DFT results

- Sr3Cr2W2O12 (R-3m): r²SCAN volume of the conventional unit cell (hexagonal axes) 700.5 Å³, number of formula units Z 3, volume per atom 12.29 Å³